Calculated properties

According to r²SCAN+rVV10, orthorhombic LaPdSb₃ in Pbcm has a n(La 5d) per atom summed over filled states of 2.2, a mean energy of the filled lanthanum 5d states measured from the Fermi level of -2.69 eV, a n(La 4f) per atom summed over filled states of 0.2, a mean energy of the filled lanthanum 4f states measured from the Fermi level of -1.54 eV, a n(Pd 4d) per atom summed over filled states of 9.3 and a mean energy of the filled palladium 4d states measured from the Fermi level of -3.79 eV.

According to r²SCAN+rVV10, trigonal Cs₃SrPb₂Cl₉ in P3̄m1 has a Sr–Cl nearest-neighbor distance of 2.81 angstrom, a Pb–Cl nearest-neighbor distance of 2.82 angstrom and a Cs–Cl nearest-neighbor distance of 3.95 angstrom.

At the a dielectric-dependent hybrid + spin-orbit coupling level, the Sr₀.₅Pb₀.₅Hf₀.₅Ti₀.₅O₃–LaScO₃ heterointerface, strained to KTaO₃ (001) shows a ΔEv (Sr₀.₅Pb₀.₅Hf₀.₅Ti₀.₅O₃ relative to LaScO₃) of 0.807 eV, a calculated energy gap of Sr₀.₅Pb₀.₅Hf₀.₅Ti₀.₅O₃ of 3.473 eV and a calculated energy gap of LaScO₃ of 6.200 eV.

According to r²SCAN+rVV10, amorphous Si₀.₆B₀.₄OxNy (N/(N+O) = 0.39) (remark: a learned potential made the glass) has a mass density of 2.345 g cm⁻³, a modulus of elasticity in tension of 99.237 GPa, a mean cation coordination number of 3.564, a mean nearest-neighbour bond distance of 1.590 angstrom and an energy of formation ΔEf of -2.006 eV atom⁻¹.

According to r2SCAN, tetragonal ScRh₅Zn₄ in P4/mmm has an average volume per atom of 13.9 Å3/atom.

According to r²SCAN with HSE06 band edges, Mn_Ga in monoclinic Sr₆Y₂Ga₄O₁₅ in C2 (Wyckoff position 4c at (0.01, 0.51, 0.23)) (remark: further charges may be stable) has a N_unpaired (q = +2) of 2, a N_unpaired (q = +1) of 3, a N_unpaired (q = 0) of 4, a N_unpaired (q = -1) of 5, a N_unpaired (q = -3) of 5 and a N_unpaired (q = -4) of 4.

At the HSEsol level, Hf2TiNb3O9N3 in P21 shows an average volume per atom of 10.6 Å3/atom.

At the r2SCAN level, SrMgZnSn2 in I-4m2 shows an average Bader volume of Sr of 21.7 Å^3, an average Bader volume of Mg of 7.5 Å^3, an average Bader volume of Zn of 21.7 Å^3 and an average Bader volume of Sn of 40.5 Å^3.